[r2SCAN+U] DyV2O4 (I41md) (remark: 4f moments left out): net magnetization = 0.0 μ_B/atom
[r2SCAN+U] ScNiAg₂F₇ (Imm2): net magnetization = 0.0 μ_B/atom